Computed values

compound  space group  theory  result
Sr4AsSbBr2  P2/m  PET-MAD-S 1.6 (machine-learned potential)  unit cell volume (Z = 1) 279.4 Å³; volume per atom 34.93 Å³
rock-salt TaC  Fm-3m  LDA  unit cell volume (8 atoms) 86.23 Å³